First-principles data

Within r2SCAN, ordered TiTa0.5Nb2.5 in I4/mmm is found to have a cell volume V of 284.8 Å³ and a number of atoms in the cell of 16.

Within r2SCAN, MnFe5Co6 in Immm is found to have a cell volume V of 276.0 Å³ and a number of atoms in the cell of 24.

TaNb2AsO10 in P4mm was studied in PBEsol, where its cell volume V (14 atoms) equals 244.9 Å³ and its volume per atom equals 17.49 Å³.

Within r²SCAN+rVV10, C3H15Mo3N3S4 in P-1 is found to have a cell volume V (56 atoms) of 604.8 Å³ and a volume per atom of 10.80 Å³.

Within PBEsol+D3(BJ), ordered Mg0.5Zn0.5Br2 in Cmmm is found to have a cell volume V (12 atoms) of 294.1 Å³.

Ti4C2PS in P-6m2 was studied in SOGGA11, where its cell volume V equals 103.0 Å³ and its number of formula units Z equals 1.

Within PBE, GeNb3C3Sn in Pm is found to have a cell volume V (8 atoms) of 140.5 Å³ and a volume per atom of 17.56 Å³.

Within TPSS, Ga2AlP2Sb in P3m1 is found to have a cell volume V (6 atoms) of 140.0 Å³.

AuCu in P2_13 was studied in r2SCAN, where its cell volume V (Z = 4) equals 119.4 Å³.

ZrSeS in P3m1 was studied in r²SCAN+rVV10, where its cell volume V (3 atoms) equals 72.69 Å³.

Within MEAM (force field), Mn in Fm-3m is found to have a cell volume V (4 atoms) of 50.07 Å³.

Mo3NbCN3 in Amm2 was studied in TM, where its cell volume V equals 165.0 Å³, its number of formula units Z equals 2 and its volume per atom equals 10.31 Å³.

Within PBEsol, Ti3Ni2Si4 in C2/m is found to have a cell volume V (18 atoms) of 240.0 Å³ and a volume per atom of 13.34 Å³.

Within rVV10, C8H6BrN in P-1 is found to have a cell volume V of 362.6 Å³ and a number of atoms in the cell of 32.

Within r2SCAN, YScMg2 in Fm-3m is found to have a cell volume V (Z = 4) of 407.0 Å³.

Within rVV10, WMo3Se2Te6 in P3m1 is found to have a cell volume V of 302.5 Å³ and a number of formula units Z of 1.